First-principles data

* KNaCdSnS4 (I-4): PET-MAD-S 1.6 (machine-learned potential) cell volume V 427.5 Å³, number of formula units Z 2
* BaCsAs (#189): r²SCAN cell volume V 359.7 Å³, number of atoms in the cell 9
* Ni4PdCo (#10): r²SCAN cell volume V (6 atoms) 68.58 Å³
* CrCa2Cl6 (#5): r²SCAN+U cell volume V 1286 Å³, number of formula units Z 4, volume per atom 35.72 Å³
* K3Cu3NiF12 (R-3m): r²SCAN cell volume V (hexagonal axes) 735.3 Å³, number of atoms in the cell 57, volume per atom 12.90 Å³
* GaInMgSe4 (#82): r²SCAN+rVV10 cell volume V (14 atoms) 369.2 Å³
* HgLiCsTe2 (#119): r²SCAN cell volume V (10 atoms) 343.5 Å³
* Mo4SSe7 (Cm): GFN1-xTB (tight binding) (remark: doubtful: it relaxed to a cell whose proportions differ from the given one's by over 8%) cell volume V (24 atoms) 479.0 Å³, volume per atom 19.96 Å³
* PbPd2La2 (#127): r²SCAN cell volume V 253.0 Å³, number of atoms in the cell 10
* Al3Pt2 (#164): GGA-PBE cell volume V (Z = 1) 81.39 Å³
* ζ′-SnAu5: PET-OMAD-S (machine-learned potential) cell volume V (hexagonal axes, 18 atoms) 320.5 Å³
* SrAs2 (#11): GGA-PBEsol cell volume V 148.3 Å³, number of atoms in the cell 6
* β-tellurium monoiodide (#12): optB86b-vdW cell volume V 611.5 Å³, number of formula units Z 8, volume per atom 38.22 Å³
* Ni3CrS4 (#215): GGA-PBEsol cell volume V 134.7 Å³, number of formula units Z 1
* NbMo2Ru9 (P-3m1): SevenNet-0 (machine-learned potential) cell volume V (Z = 1) 176.0 Å³
* NbTaLi2O6 (#38): GGA-PBE cell volume V 287.4 Å³, number of formula units Z 2
* Pd(IO3)2 (Pbca): GGA-PBEsol cell volume V (36 atoms) 517.7 Å³
* trinickel silicide (Ni3Si) (#139): MACE-MPA-0 (machine-learned potential) cell volume V 85.91 Å³, number of formula units Z 2
* Co2TeO6 (P42/mnm): r²SCAN cell volume V (18 atoms) 171.9 Å³
* Mn2As3P5 (#1): PET-OMat-S (machine-learned potential) cell volume V 159.5 Å³, number of atoms in the cell 10, volume per atom 15.95 Å³
* Co2Cs3O5 (#12): r²SCAN cell volume V 404.4 Å³, number of atoms in the cell 20
* CoKRb2F6 (#71): r²SCAN+U cell volume V 343.2 Å³, number of atoms in the cell 20, volume per atom 17.16 Å³
* NbCsCl3 (#194): GGA-PBEsol (remark: doubtful: the cells may be in different spin or electronic states, so their differences needn't come from the stated change) cell volume V 263.9 Å³, number of formula units Z 2, volume per atom 26.39 Å³
* LiAlO2 (Pna21): HSE cell volume V 161.1 Å³, number of atoms in the cell 16, volume per atom 10.07 Å³